Simulation summary

1. HfSeS (P3m1), carriers: holes: full matrix elements in PBEsol, on HSE06's bands hole mobility calculated with full matrix elements 93 cm2/V·s